{"formula": "AuPtSr3", "sg": "Cmmm", "xc": "r²SCAN", "unscreened Drude plasma energy [eV]": 2.02, "minimum Drude plasma frequency over polarization directions [eV]": 1.80, "first (lowest) plasmon energy [eV]": 7.25, "−ε′/ε″ (633 nm)": 0.50, "solar absorptance αs (opaque) [%]": 47, "daylight transmittance of a 10 nm film [%]": 52}
{"formula": "MoBaN3", "sg": "C2/m", "xc": "HSE", "calculated smallest valence-to-conduction band separation at the same k-point [eV]": 1.28, "calculated band gap with SOC [eV]": 1.24}
{"formula": "Ni3Ge/AlGaN2(000-1)", "xc": "r²SCAN", "areal energy density of the interface [J/m2]": 2.13}
{"formula": "ordered Hf0.75Zr0.25Zn", "sg": "P4/mmm", "xc": "r²SCAN", "unscreened Drude plasma energy [eV]": 2.31, "minimum Drude plasma frequency over polarization directions [eV]": 2.09, "first (lowest) plasmon energy [eV]": 5.97, "solar absorptance αs (opaque) [%]": 44, "daylight transmittance of a 10 nm film [%]": 17, "energy width ΔE of the hyperbolic window [eV]": 0.00}
{"formula": "Pm-3m SrTiO3(110) on Pm-3m KHgF3(110)", "xc": "r2SCAN+rVV10 with HSE06 band edges", "ΔEv (SrTiO3 relative to KHgF3) [eV]": 0.293, "ΔEc (SrTiO3 relative to KHgF3) [eV]": 1.46}
{"formula": "WV2CrN4", "sg": "P-6m2", "case": "N-site O (next to 3 V and 3 W), 1 out of 16", "xc": "r²SCAN", "D(E) averaged from about 0.4 eV below to about 0.4 eV above EF [states/eV per atom]": 0.558}
{"formula": "In5AgS8", "sg": "Pmma", "case": "NSP calculation", "xc": "r²SCAN", "ΔEf [eV atom⁻¹]": -0.73}
{"formula": "film of Cd(0001) on diamond-type C(001)", "xc": "r2SCAN+rVV10 with HSE06 band edges", "φBn [eV]": 4.25}
{"formula": "BiGeTe3", "sg": "C2/m", "xc": "r2SCAN + spin-orbit coupling", "remark": "The undoped crystal's own electrons and holes change the coefficient by 10 μV/K or more up to 10²⁰ per cm³ at 300 K, up to 10²¹ at 600 K and up to 10²¹ at 900 K, and the second set's often at heavier doping and lower temperature too. Those values, of which some even have their sign reversed, hang on the overlap, and on giving electrons and holes the same relaxation time. r2SCAN can close a real gap. HSE06 gives these bands no gap", "number density of carriers of each sign without doping at 600 K [cm⁻³]": 1.3e+20, "number density of carriers of each sign without doping at 900 K [cm⁻³]": 2.4e+20}
{"formula": "K6OI2Cl2", "sg": "C2/m", "xc": "r2SCAN+rVV10", "calculated Eg [eV]": 2.03}
{"formula": "AuCu6Pd5", "sg": "Cmmm", "xc": "r²SCAN", "unscreened Drude plasma energy [eV]": 5.85, "−ε′/ε″ (633 nm)": 0.51, "solar absorptance αs (opaque) [%]": 35, "daylight transmittance of a 10 nm film [%]": 27, "energy width ΔE of the hyperbolic window [eV]": 0.00, "interband ε2 averaged over 800–2500 nm": 28}
{"formula": "PrCdAsO", "sg": "P4/nmm", "xc": "r2SCAN shifted to the HSE06 gap", "remark": "4f levels left out", "calculated absorption onset energy minus bandgap [eV]": 0.05, "E_onset (direct absorption, α = 10/μm) [eV]": 2.51, "direct absorption coefficient at 589 nm [per μm]": 3.0, "maximum theoretical PV efficiency for a 0.5-micrometer-thick absorber (direct absorption only) [%]": 26.2}
{"formula": "ordered Ta0.25Nb0.75Mo", "sg": "Pmmm", "case": "+1.6% strain along [010], no Poisson relaxation", "xc": "PET-OMat-S (machine-learned potential)", "lowest Γ-point phonon frequency excluding acoustic modes (imaginary reported as negative) [1/cm]": 84.57}
{"formula": "CsVS2O8", "sg": "P-3", "case": "at 600 kelvin", "xc": "r2SCAN+U", "median free path of the heat carriers [nm]": 2.1, "median vg of heat-carrying phonons [km s⁻¹]": 2.5}
{"formula": "P-31m PbSb2O6(11-20) on P63/mmc MoTe2(0001)", "xc": "r2SCAN+rVV10 with HSE06 band edges", "ΔEv (PbSb2O6 relative to MoTe2) [eV]": -1.91, "ΔEc (PbSb2O6 relative to MoTe2) [eV]": 0.101}
{"formula": "Rh2ScSb", "sg": "I4/mmm", "xc": "r²SCAN", "interband ε2 averaged over 800–2500 nm": 21}
{"formula": "Rb2Sb4O11", "sg": "C2/m", "xc": "r²SCAN", "Rb 4p electron count per atom (filled states)": 6.0, "Rb 4p-band center vs. VBM (occupied states) [eV]": -8.43, "Sb 5s electron count per atom (filled states)": 0.7, "Sb 5s-band center vs. VBM (occupied states) [eV]": -7.81, "Sb 5p electron count per atom (filled states)": 1.1, "Sb 5p-band center vs. VBM (occupied states) [eV]": -4.26}
{"formula": "Pd2CaP4", "sg": "I4/mmm", "case": "same cell size and shape as BaPd2P4", "xc": "WC", "D(E) averaged from about 0.2 eV below to about 0.2 eV above EF [states/eV per atom]": 0.277}
{"formula": "HfSc2As3", "sg": "I4/mmm", "xc": "r²SCAN", "incompressibility [GPa]": 106}
{"formula": "CrLiSi2O6 (010) surface", "sg": "P2_1/c", "case": "terminated by a half layer of Li2O4 over CrSi2O2, O, O, O, O, CrSi2O2 and Li2O4", "xc": "r2SCAN+U", "μ_loc (topmost Cr atoms) [Bohr magnetons]": 2.34}
{"formula": "RhCa2 (101) surface", "sg": "I4/mcm", "case": "9.2 Å thin film", "xc": "GGA-PBEsol", "work function φ [eV]": 2.92}
{"formula": "Re2Hg5O10", "sg": "P2_1/c", "xc": "r2SCAN+rVV10", "Vzz at the Re nucleus [×10²¹ V/m²]": 9.03, "η of the EFG at Re": 0.62, "unsigned quadrupole coupling constant (QCC) of Re [MHz]": 424, "highest ν_NQR(Re) [MHz]": 119}
{"formula": "ZnRu2Ge", "sg": "Fm-3m", "xc": "r²SCAN", "net magnetic moment μ [μB per atom]": 0.10}
{"formula": "BiCs3F6", "sg": "P2_1/c", "xc": "r²SCAN", "electron DOS mass mde [m₀]": 5.3, "CB effective density of states at 300 K [cm⁻³]": 3.1e+20, "energy offset of the second conduction band from the first [eV]": 0.00, "mh* [m₀]": 4.1, "density of states effective mass of holes [m₀]": 7.2, "effective density of states in the valence band at 300 K [cm⁻³]": 4.8e+20}